First-principles data

At the SevenNet-l3i5 (machine-learned potential) level, Al2 As5 B4 P1 [Cm] shows a cell volume (24 atoms) of 387.7 Å³.